Simulation summary

MnNiCa2O6 (#146), element: Li / r2SCAN+U / avg. E_bind of interstitial Li: 3.37 eV atom⁻¹ / average Li insertion potential vs. Li metal: 3.37 V / relative volume change on filling with lithium: 3.4 % / energy above competing phases after full Li insertion: 93 meV per atom / average Li intercalation voltage: 3.37 V
CoGeF8 (#44), element: Li / r2SCAN+U / avg. E_bind of interstitial Li: 6.96 eV atom⁻¹ / average Li insertion potential vs. Li metal: 6.96 V / relative volume change on filling with lithium: 7.3 % / lithium uptake in atoms per formula unit: 1 / energy above competing phases after full Li insertion: 52 meV per atom
rutile IrO2, element: Li / DFT (r2SCAN) / avg. E_bind of interstitial Li: 1.82 eV atom⁻¹ / average Li insertion potential vs. Li metal: 1.82 V / relative volume change on filling with lithium: 17.8 % / lithium uptake in atoms per formula unit: 1
MnAsO4 (C2/c), element: Li / r2SCAN+U / avg. E_bind of interstitial Li: 3.55 eV atom⁻¹ / average Li insertion potential vs. Li metal: 3.55 V / relative volume change on filling with lithium: 11.2 % / lithium uptake in atoms per formula unit: 1 / energy above competing phases after full Li insertion: -7 meV per atom